At the r2SCAN level, tetragonal FeRu₆Zn (P4/mmm, No. 123) shows a conventional cell volume of 105.6 Å³, a number of formula units Z of 1 and a volume per atom of 13.21 Å³. At the PBE level, Pb4Se3S (Pm-3m) shows a volume of the unit cell of 235.2 Å³, a number of formula units Z of 1 and a volume per atom of 29.40 Å³. At the r²SCAN+rVV10 level, trigonal CaHg₂As₂ (P3̄m1, No. 164) shows a volume of the unit cell of 120.9 Å³, a number of atoms in the cell of 5 and a volume per atom of 24.18 Å³. At the r²SCAN+D4 level, tetragonal SCl₃F₃ (I4̄, No. 82) shows a conventional cell volume (56 atoms) of 1344 Å³ and a volume per atom of 24.00 Å³. At the r2SCAN level, monoclinic Mn₄SiB₂ (C2/m, No. 12) shows a unit cell volume (28 atoms) of 280.0 Å³ and a volume per atom of 10.00 Å³. At the r2SCAN level, tetragonal Pt₃Ni₄Cu (I4/mmm, No. 139) (remark: doubtful) shows a unit cell volume of 202.3 Å³, a number of atoms in the cell of 16 and a volume per atom of 12.64 Å³. According to PET-OMat-S+D3(BJ) (machine-learned potential), triclinic Lu₂IClBr₄ (P1, No. 1) has a unit cell volume of 270.6 Å³ and a number of atoms in the cell of 8. At the OFR2 level, orthorhombic Ca₂Au₃Ga (Pmm2, No. 25) shows a unit cell volume of 129.5 Å³ and a number of formula units Z of 1.